Cs2RbNa3As2 (R-3m)
functional: N12-SX
cell volume (hexagonal axes): 940.9 Å³
number of formula units Z: 3
volume per atom: 39.20 Å³

BaSrMg4Bi4 (P-3m1)
functional: MACE-MPA-0+D3(BJ) (machine-learned potential)
cell volume: 321.4 Å³
number of formula units Z: 1

InTlH6 (Fm-3m)
functional: DFT (PBEsol)
cell volume: 462.3 Å³
number of atoms in the cell: 32

ordered Cd0.4Hg0.4Zn0.2S (Cm)
functional: DFT (r2SCAN)
cell volume: 486.5 Å³
number of atoms in the cell: 20
volume per atom: 24.32 Å³

Na2Hf3S6 (C2/m)
functional: DFT (r2SCAN)
cell volume: 464.2 Å³
number of formula units Z: 2

MnIn23As7TeSe24 (Cm)
functional: r2SCAN+rVV10
cell volume: 3283 Å³
number of formula units Z: 2
volume per atom: 29.31 Å³

Sc3ZnO (Cmcm)
functional: MACE-MPA-0 (machine-learned potential)
cell volume (20 atoms): 337.2 Å³
volume per atom: 16.86 Å³

LiHg2AlSe4 (I-4)
functional: DFT (r2SCAN)
cell volume (16 atoms): 418.5 Å³
volume per atom: 26.15 Å³

Sc2TaFe2 (Cmmm)
functional: DFT (r2SCAN)
cell volume (10 atoms): 174.3 Å³

Co4Ni (Immm)
functional: DFT (r2SCAN)
cell volume (10 atoms): 106.9 Å³
volume per atom: 10.69 Å³

ordered Cs1.5Rb0.5CdCl4 (P-3m1)
functional: r2SCAN+rVV10
cell volume: 506.2 Å³
number of atoms in the cell: 14

antimony selenide (Pnma)
functional: PBE+D3(BJ)
cell volume (20 atoms): 529.1 Å³
volume per atom: 26.45 Å³

W7Ta (P-4m2)
functional: DFT (PBE)
cell volume: 132.0 Å³
number of formula units Z: 1

MgLuZn (P-62m)
functional: PET-OMat-S (machine-learned potential)
cell volume: 194.8 Å³
number of formula units Z: 3
volume per atom: 21.65 Å³

hexagonal nickel nitride
functional: DFT (PBEsol)
cell volume (Z = 2): 76.03 Å³
volume per atom: 9.504 Å³

TaNb7Mo4 (I4/mmm)
functional: BEEF-vdW
cell volume: 415.6 Å³
number of formula units Z: 2
volume per atom: 17.32 Å³

MnPt3Si (P4/nmm)
functional: DFT (r2SCAN)
cell volume: 151.6 Å³
number of atoms in the cell: 10
volume per atom: 15.16 Å³

Mn2HF3 (Cmcm)
functional: r2SCAN+U
cell volume (Z = 4): 296.6 Å³
volume per atom: 12.36 Å³

V6NiRu (Pm-3)
functional: DFT (r2SCAN)
cell volume: 103.4 Å³
number of formula units Z: 1
volume per atom: 12.93 Å³

Ba2BeN2 (I4/mmm)
functional: DFT (PBEsol)
cell volume (10 atoms): 199.8 Å³
volume per atom: 19.98 Å³

TeSO6 (C2/m)
functional: DFT (r2SCAN)
cell volume (Z = 4): 430.1 Å³
volume per atom: 13.44 Å³

A15 V3Ir
functional: MACE-MPA-0 (machine-learned potential)
cell volume (Z = 2): 107.4 Å³
volume per atom: 13.43 Å³

ordered Cd0.2Zn0.8S0.8Te0.2 (R3m)
functional: Stillinger-Weber (force field)
cell volume (hexagonal axes, 30 atoms): 678.9 Å³

MgMn2B6 (Immm)
functional: DFT (r2SCAN)
cell volume (18 atoms): 159.5 Å³